DFT results

crystal, space group, method, shear modulus [GPa], Young's modulus [GPa], Poisson ratio, density [g/cm³], hydrostatic bulk modulus [GPa], universal anisotropy index
CuIrRuSi, No. 216, DFT-r2SCAN, 116, 306, 0.32, 12.7, 277, 0.06